DFT results

[DFT (r2SCAN)] Ca₃Y₃AgS₈ in No. 166: field gradient Vzz (Ag) = 1.68 ×10²¹ V/m², field gradient's asymmetry (Ag) = 0.00, field gradient Vzz (Ca) = 1.20 ×10²¹ V/m², field gradient's asymmetry (Ca) = 0.14, quadrupole coupling size (Ca) = 1.18 MHz, highest NQR line (Ca) = 0.252 MHz